Computed values

crystal  space group  functional  remark  result
monoclinic benzene (C6H6)  -  DFT-LDA  -  unit cell volume 202.5 Å³; number of atoms in the cell 24; volume per atom 8.436 Å³
zincblende GeC  -  GFN1-xTB (tight binding)  -  unit cell volume 99.36 Å³; number of atoms in the cell 8
cubic CdSe  F-43m  revPBE+D3(BJ)  -  unit cell volume 226.8 Å³; number of atoms in the cell 8
TiPtNiMg  F-43m  DFT (PBEsol)  -  unit cell volume (16 atoms) 229.5 Å³
La3Ga3Si  Imm2  DFT (r2SCAN)  -  unit cell volume (14 atoms) 361.1 Å³
Ba2BiTaO6  C2/m  MACE-MPA-0 (machine-learned potential)  -  unit cell volume (Z = 2) 326.3 Å³
Au8SnSi  P-42m  r²SCAN+D3(BJ)  -  unit cell volume 192.7 Å³; number of atoms in the cell 10
LuZr5Ge4  P4/m  DFT (r2SCAN)  -  unit cell volume (Z = 1) 198.8 Å³
MgCdSTe  R3m  PET-OMAD-S (machine-learned potential)  -  unit cell volume (hexagonal axes, 12 atoms) 339.5 Å³
ZrSeTe  P-3m1  BEEF-vdW  -  unit cell volume (Z = 2) 178.5 Å³; volume per atom 29.74 Å³
MnFeAl  P63/mmc  DFT (r2SCAN)  -  unit cell volume (Z = 2) 80.16 Å³
Yb4Ni8Sn3Pb  P4/mmm  DFT (PBEsol)  -  unit cell volume (16 atoms) 266.9 Å³
PdRuO2  P21/m  DFT (r2SCAN)  -  unit cell volume 93.84 Å³; number of atoms in the cell 8; volume per atom 11.73 Å³
Laves phase CsBi2  Fd-3m  optB88-vdW  -  unit cell volume 929.5 Å³; number of atoms in the cell 24
Hg3Cu  Pm-3m  MACE-MPA-0 (machine-learned potential)  -  unit cell volume (Z = 1) 82.93 Å³
BaLi4P2  R-3m  SCAN+rVV10  doubtful: the cell isn't fully relaxed  unit cell volume (hexagonal axes, 21 atoms) 396.8 Å³